When Li5AgCu in Imm2 is calculated with PET-OMat-S (machine-learned potential), the unit cell volume is 221.3 Å³, the number of atoms in the cell is 14 and the volume per atom is 15.81 Å³.

We ran MACE-MPA-0 (machine-learned potential) on BaPtO3 in Cmcm and found that its unit cell volume is 285.4 Å³ and its number of formula units Z is 4.

We ran DFT (PBEsol) on trigonal Y4GaAlAs6 in P3m1, no. 156 and found that its unit cell volume is 351.5 Å³ and its number of formula units Z is 1.

We ran DFT (PBEsol) on cubic LiTiIrSn in F-43m, no. 216 and found that its unit cell volume is 243.1 Å³ and its number of formula units Z is 4.

When aluminum antimonide is calculated with PET-OMAD-S (machine-learned potential), the unit cell volume (8 atoms) is 233.2 Å³ and the volume per atom is 29.14 Å³.

We ran r2SCAN+rVV10 on U2ZrSe6 in C2/m and found that its unit cell volume (Z = 2) is 524.2 Å³.

We ran r2SCAN+D3(BJ) on rhombohedral germanium phosphide in R-3m, no. 166 and found that its unit cell volume (hexagonal axes, Z = 6) is 259.3 Å³ and its volume per atom is 21.61 Å³.

When monoclinic iron sesquioxide in C2/m, no. 12 is calculated with r2SCAN+U, the unit cell volume is 238.0 Å³ and the number of formula units Z is 4.

When orthorhombic SrAg3 in Pnma, no. 62 is calculated with DFT (PBEsol), the unit cell volume is 362.4 Å³ and the number of atoms in the cell is 16.

We ran r2SCAN+D3(BJ) on magnesia and found that its unit cell volume (8 atoms) is 72.76 Å³.

We ran HSE06 hybrid DFT on hexagonal SrHgO2 in P63/mmc, no. 194 and found that its unit cell volume is 163.1 Å³ and its number of formula units Z is 2.

We ran r2SCAN meta-GGA on trigonal Sr3Pd2Zn2P4 in P-3m1, no. 164 and found that its unit cell volume is 235.1 Å³ and its number of formula units Z is 1.